Computed values

amorphous 78SiO2·22Ta2O5 was studied in r²SCAN (remark: a learned potential made the glass), where its formation energy equals -2.923 eV atom⁻¹.